{"compound": "IrTaSi", "space_group": "F-43m", "system": "Os_Ir, 1 in every 16 substituted", "method": "r2SCAN+SOC", "ΔE_sub [eV]": 1.69}
{"compound": "NiPdCoMn", "space_group": "P4_2/mmc", "system": "Au_Co, 1 in every 8 substituted", "method": "GGA-PBEsol", "ΔE_sub [eV]": -0.24}
{"compound": "Ag3SnSe3", "space_group": "R-3", "system": "Ge substituting for Sn, 1 in 4", "method": "PET-OMat-S (machine-learned potential)", "ΔE_sub [eV]": 0.62}
{"compound": "β-W-type InNb3", "system": "Ni_In, 1 in every 8 substituted", "method": "r2SCAN meta-GGA", "ΔE_sub [eV]": 0.28}
{"compound": "Sc2Pd5Al", "space_group": "Pbam", "system": "La substituting for Sc, 1 in 8", "method": "r2SCAN+SOC", "remark": "doubtful: it includes the strain energy of another functional's geometry", "ΔE_sub [eV]": 1.15}
{"compound": "BiAl2Pd9", "space_group": "P4/mmm", "system": "Sn_Bi, 1 in every 4 substituted", "method": "MS-PBEl", "remark": "doubtful: it includes the strain energy of another functional's geometry", "ΔE_sub [eV]": -0.88}
{"compound": "TaWS2Se2", "system": "As substituting for Se (next to 1 Ta and 2 W) in a sheet, 1 in 12", "method": "PET-OMAD-S (machine-learned potential)", "ΔE_sub [eV]": 1.45}
{"compound": "BaIr2B2", "space_group": "I4/mmm", "system": "C substituting for B, 1 in 10", "method": "GGA-PBEsol", "ΔE_sub [eV]": 1.65}
{"compound": "ordered SrPd2Ge1.5Si0.5", "space_group": "P-4m2", "system": "Pt_Pd (site 3 of 3), 1 in every 16 substituted", "method": "GGA-PBEsol", "ΔE_sub [eV]": -0.43}
{"compound": "Al2MgGeN4", "space_group": "Pm", "system": "S_N (next to 1 Al, 1 Ge and 2 Mg), 1 in every 16 substituted", "method": "r2SCAN+D3(BJ)-ATM", "ΔE_sub [eV]": 2.74}
{"compound": "VSi2", "space_group": "P3_212", "system": "Zn_Si, 1 in every 18 substituted", "method": "BEEF-vdW", "ΔE_sub [eV]": 1.09}
{"compound": "In4AlAsSb4", "space_group": "Imm2", "system": "Ge substituting for Sb (site 2 of 4), 1 in 12", "method": "PET-OMAD-S+D3(BJ) (machine-learned potential)", "ΔE_sub [eV]": 0.60}
{"compound": "Fe13Ge3", "space_group": "Pm-3m", "system": "Bi_Ge, 1 in every 6 substituted", "method": "r2SCAN+rVV10", "ΔE_sub [eV]": 2.36}
{"compound": "h-InYO3", "system": "Si_O (site 3 of 4), 1 in every 18 substituted", "method": "GGA-PBEsol", "ΔE_sub [eV]": 8.07}
{"compound": "NiZr5Sb3", "space_group": "P6_3/mcm", "system": "Ta_Zr (8-fold site), 1 in every 20 substituted", "method": "GGA-PBEsol", "ΔE_sub [eV]": 1.22}
{"compound": "BiCu3O4", "space_group": "Pm-3n", "system": "Cl_O, 1 in every 16 substituted", "method": "SevenNet-l3i5 (machine-learned potential)", "ΔE_sub [eV]": 1.33}